DFT results

At the r2SCAN+rVV10 with the gap of HSE06, with independent particles level, HfGeO4 (I41/a) shows an extinction coefficient κ of the film at a wavelength of 633 nm of 0.00 and a film refractive index at 633 nm of 2.02.